Calculated properties

We ran DFT (r2SCAN) on UNa4O5 (I4/m) (face: (0 0 1)) and found that its contribution of {001} to the surface area of the equilibrium crystal shape (ECS) is 28 %.